First-principles data

compound & space group & theory & real relative permittivity (n² − k²) at 633 nm & imaginary part of the dielectric function at 633 nm \\
\hline
intermetallic ScZrPdCu & F-43m, no. 216 & DFT-r2SCAN & -4.4 & 7.9 \\
intermetallic Ir2TiAl & I4/mmm, no. 139 & DFT-r2SCAN & 21 & 16 \\
Sr2ZnAs2 (strontium zinc arsenide) & P-6m2, no. 187 & r²SCAN+rVV10 & 9.1 & 6.9 \\
intermetallic Hf2Zr3Al & Pmc2_1, no. 26 & DFT-r2SCAN & -0.63 & 26 \\
LaCuSi (lanthanum copper silicide) & Immm, no. 71 & DFT-r2SCAN & 6.0 & 14 \\
URh6Si4 (uranium rhodium silicide) & P-6m2, no. 187 & DFT-r2SCAN & 3.9 & 26 \\
HfNiPtZn & I-4m2 & DFT-r2SCAN & 5.6 & 26 \\
Zr2P3S & P4mm, no. 99 & DFT-r2SCAN & 12 & 23 \\
intermetallic HfTi2Mn & Immm, no. 71 & DFT-r2SCAN & 9.3 & 31 \\
intermetallic YPdPtAg & Pmmm, no. 47 & DFT-r2SCAN & 1.1 & 26 \\
V12WGe3 & Pmmm & DFT-r2SCAN & -3.0 & 28 \\
intermetallic Sr2Sn3 & P4/mbm, no. 127 & DFT-r2SCAN & -5.5 & 18 \\
Ba2Pd7Al12 & P-6 & DFT-r2SCAN & -4.2 & 18 \\
CsNi2F6 (cesium nickel fluoride) & Fd-3m, no. 227 & r²SCAN+U & 1.3 & 0.34 \\
PtZnGa & P42/mmc & DFT-r2SCAN & -18 & 12 \\
LaAuSb2 (lanthanum gold antimonide) & P4/nmm, no. 129 & r²SCAN+rVV10 & 11 & 22 \\
intermetallic Ca3Rh4In4 & I-43m, no. 217 & DFT-r2SCAN & -5.8 & 11 \\
intermetallic La2PtCu & P2_1/m, no. 11 & DFT-r2SCAN & -3.9 & 12 \\
intermetallic Hf2TiRh & P4/mmm, no. 123 & DFT-r2SCAN & -7.0 & 18 \\
intermetallic MgPtZn3 & Cmcm, no. 63 & DFT-r2SCAN & -15 & 18 \\
intermetallic Ca12Cu6Al & Im-3, no. 204 & DFT-r2SCAN & -8.5 & 12 \\
Pt2InSb (platinum indium antimonide) & P-6m2, no. 187 & DFT-r2SCAN & -6.4 & 14 \\
intermetallic Sc2Pt2Ag & P4/mbm, no. 127 & DFT-r2SCAN & -7.5 & 11 \\
intermetallic YSc5Au6 & Immm, no. 71 & DFT-r2SCAN & -3.5 & 6.6 \\